tetragonal Sr3CaS4 (P4/mmm) (300 K) was studied in r2SCAN+rVV10, where its lattice thermal conductivity (κ_l) along [100] equals 10 W/m-K, its κ_L along b equals 10 W/m-K and its lattice thermal conductivity along [001] equals 7.1 W/m-K. Within r2SCAN meta-GGA, tetragonal calcium lanthanum sulphide (I-42d) (300 K) is found to have a lattice thermal conductivity κ_L of 1.7 W/m-K, a lattice thermal conductivity κ_pure of isotopically pure material of 1.7 W/m-K, a phonon thermal conductivity for a grain size of 100 nm of 1.3 W/m-K, a lattice thermal diffusivity α_L of 1.0 mm²/s, a constant-volume heat capacity of 1.65 MJ/(m³ K) and a heat-capacity-weighted anharmonic linewidth (% of frequency) of 2.5. In the lab, CaLa2S4 (cubic, I-43d) shows a thermal conductivity of 1.7 W/(m K) (300 K). orthorhombic SrCu3O4 (Cmmm) (600 K) was studied in r2SCAN meta-GGA, where its lattice thermal conductivity κ_L equals 3.4 W/m-K, its lattice thermal conductivity κ_pure of isotopically pure material equals 3.4 W/m-K, its phonon thermal conductivity for a grain size of 100 nm equals 2.9 W/m-K, its lattice thermal diffusivity α_L equals 1.1 mm²/s, its constant-volume heat capacity equals 2.96 MJ/(m³ K) and its heat-capacity-weighted anharmonic linewidth (% of frequency) equals 6.2. cervantite (antimony dioxide) (300 K) was studied in r2SCAN meta-GGA, where its lattice thermal conductivity (κ_l) along [100] equals 7.0 W/m-K, its κ_L along b equals 5.5 W/m-K and its lattice thermal conductivity along [001] equals 4.7 W/m-K. rhombohedral Mn2ScInO6 (R3) (600 K) was studied in r2SCAN+U, where its lattice thermal conductivity κ_L equals 4.0 W/m-K, its lattice thermal conductivity κ_pure of isotopically pure material equals 4.0 W/m-K, its phonon thermal conductivity for a grain size of 100 nm equals 3.0 W/m-K, its lattice thermal diffusivity α_L equals 1.1 mm²/s, its constant-volume heat capacity equals 3.47 MJ/(m³ K) and its heat-capacity-weighted anharmonic linewidth (% of frequency) equals 3.6. Al4(P2S6)3 (C2) (at 600 K) was studied in r2SCAN+rVV10, where its lattice thermal conductivity (κ_l) along [100] equals 3.9 W/m-K, its κ_L along b equals 3.9 W/m-K and its lattice thermal conductivity along [001] equals 1.2 W/m-K. orthorhombic ZrSnSeS3 (Pmn21) (300 K) was studied in r2SCAN+rVV10, where its lattice thermal conductivity κ_L equals 2.9 W/m-K, its lattice thermal conductivity κ_pure of isotopically pure material equals 2.9 W/m-K, its phonon thermal conductivity for a grain size of 100 nm equals 2.0 W/m-K, its lattice thermal diffusivity α_L equals 1.8 mm²/s, its constant-volume heat capacity equals 1.59 MJ/(m³ K) and its heat-capacity-weighted anharmonic linewidth (% of frequency) equals 5.7. Within r2SCAN meta-GGA, tetragonal sodium orthothiostannate (P-421c) (300 K) is found to have a lattice thermal conductivity (κ_l) along [100] of 1.0 W/m-K, a κ_L along b of 1.0 W/m-K and a lattice thermal conductivity along [001] of 1.2 W/m-K. monoclinic SrCaN2 (C2/m) (300 K) was studied in r2SCAN meta-GGA, where its lattice thermal conductivity (κ_l) along [100] equals 3.8 W/m-K, its κ_L along b equals 6.9 W/m-K and its lattice thermal conductivity along [001] equals 4.7 W/m-K. Within r2SCAN meta-GGA, monoclinic BaLa2WO7 (P21/c) (600 K) is found to have a lattice thermal conductivity (κ_l) along [100] of 1.4 W/m-K, a κ_L along b of 1.5 W/m-K and a lattice thermal conductivity along [001] of 1.5 W/m-K. Within r2SCAN meta-GGA, trigonal LaAl(PO4)2 (P-3) (300 K) is found to have a lattice thermal conductivity κ_L of 3.2 W/m-K, a lattice thermal conductivity κ_pure of isotopically pure material of 3.2 W/m-K, a phonon thermal conductivity for a grain size of 100 nm of 2.8 W/m-K, a lattice thermal diffusivity α_L of 1.4 mm²/s, a constant-volume heat capacity of 2.29 MJ/(m³ K) and a heat-capacity-weighted anharmonic linewidth (% of frequency) of 3.5. Within r2SCAN meta-GGA, monoclinic BaSi(PO4)2 (C2/m) (300 K) is found to have a lattice thermal conductivity κ_L of 5.2 W/m-K, a lattice thermal conductivity κ_pure of isotopically pure material of 5.2 W/m-K, a phonon thermal conductivity for a grain size of 100 nm of 4.3 W/m-K, a lattice thermal diffusivity α_L of 2.5 mm²/s, a constant-volume heat capacity of 2.06 MJ/(m³ K) and a heat-capacity-weighted anharmonic linewidth (% of frequency) of 1.7. orthorhombic CeCrS3 (Pnma) (300 K) was studied in r2SCAN meta-GGA, where its lattice thermal conductivity κ_L equals 4.6 W/m-K, its lattice thermal conductivity κ_pure of isotopically pure material equals 4.6 W/m-K, its phonon thermal conductivity for a grain size of 100 nm equals 3.2 W/m-K, its lattice thermal diffusivity α_L equals 2.4 mm²/s, its constant-volume heat capacity equals 1.93 MJ/(m³ K) and its heat-capacity-weighted anharmonic linewidth (% of frequency) equals 1.0. Within r2SCAN+rVV10, orthorhombic BaLa2Se4 (Pnma) (600 K) is found to have a lattice thermal conductivity (κ_l) along [100] of 0.63 W/m-K, a κ_L along b of 1.1 W/m-K and a lattice thermal conductivity along [001] of 0.69 W/m-K. Sr5SeS4 (C2/m) (at 600 K) was studied in r2SCAN+rVV10, where its lattice thermal conductivity (κ_l) along [100] equals 3.6 W/m-K, its κ_L along b equals 4.2 W/m-K and its lattice thermal conductivity along [001] equals 3.7 W/m-K. G-phase MnAl12 (600 K) was studied in r2SCAN meta-GGA (remark: metallic, and in good metals electrons carry most of the heat; the lattice part leaves out scattering by electrons, so may be too high), where its lattice thermal conductivity κ_L equals 3.0 W/m-K, its lattice thermal conductivity κ_pure of isotopically pure material equals 3.0 W/m-K, its phonon thermal conductivity for a grain size of 100 nm equals 2.7 W/m-K, its lattice thermal diffusivity α_L equals 1.2 mm²/s, its constant-volume heat capacity equals 2.52 MJ/(m³ K) and its heat-capacity-weighted anharmonic linewidth (% of frequency) equals 3.3. Within r2SCAN+U, Li7UO6 (R3) (at 300 K) is found to have a lattice thermal conductivity (κ_l) along [100] of 3.6 W/m-K, a κ_L along b of 3.6 W/m-K and a lattice thermal conductivity along [001] of 4.8 W/m-K. Within r2SCAN meta-GGA, orthorhombic BaVN2 (Cmce) (600 K) is found to have a lattice thermal conductivity κ_L of 1.9 W/m-K, a lattice thermal conductivity κ_pure of isotopically pure material of 1.9 W/m-K, a phonon thermal conductivity for a grain size of 100 nm of 1.7 W/m-K, a lattice thermal diffusivity α_L of 0.81 mm²/s, a constant-volume heat capacity of 2.32 MJ/(m³ K) and a heat-capacity-weighted anharmonic linewidth (% of frequency) of 4.3. Within r2SCAN meta-GGA, trigonal BaSr2O3 (P-3m1) (300 K) is found to have a lattice thermal conductivity (κ_l) along [100] of 4.2 W/m-K, a κ_L along b of 4.2 W/m-K and a lattice thermal conductivity along [001] of 4.2 W/m-K. orthorhombic Al2TiBr8 (Pnnm) (300 K) was studied in r2SCAN+U+rVV10, where its lattice thermal conductivity (κ_l) along [100] equals 1.2 W/m-K, its κ_L along b equals 0.48 W/m-K and its lattice thermal conductivity along [001] equals 0.25 W/m-K. Within r2SCAN meta-GGA, tetragonal Ga2GeS (I-42d) (300 K) is found to have a lattice thermal conductivity κ_L of 9.3 W/m-K, a lattice thermal conductivity κ_pure of isotopically pure material of 9.5 W/m-K, a phonon thermal conductivity for a grain size of 100 nm of 4.6 W/m-K, a lattice thermal diffusivity α_L of 5.4 mm²/s, a constant-volume heat capacity of 1.73 MJ/(m³ K) and a heat-capacity-weighted anharmonic linewidth (% of frequency) of 1.6. rhombohedral BiFeIn2O6 (R3) (600 K) was studied in r2SCAN+U, where its lattice thermal conductivity (κ_l) along [100] equals 2.4 W/m-K, its κ_L along b equals 2.4 W/m-K and its lattice thermal conductivity along [001] equals 2.2 W/m-K. Ca3PbH2 (Cmcm) (at 600 K) was studied in r2SCAN meta-GGA, where its lattice thermal conductivity κ_L equals 1.1 W/m-K, its lattice thermal conductivity κ_pure of isotopically pure material equals 1.2 W/m-K, its phonon thermal conductivity for a grain size of 100 nm equals 0.94 W/m-K, its lattice thermal diffusivity α_L equals 0.70 mm²/s, its constant-volume heat capacity equals 1.63 MJ/(m³ K) and its heat-capacity-weighted anharmonic linewidth (% of frequency) equals 6.0. Within r2SCAN+U, trigonal Mg2MnF6 (P-31m) (600 K) is found to have a lattice thermal conductivity κ_L of 4.0 W/m-K, a lattice thermal conductivity κ_pure of isotopically pure material of 4.0 W/m-K, a phonon thermal conductivity for a grain size of 100 nm of 3.5 W/m-K, a lattice thermal diffusivity α_L of 1.2 mm²/s, a constant-volume heat capacity of 3.43 MJ/(m³ K) and a heat-capacity-weighted anharmonic linewidth (% of frequency) of 4.0.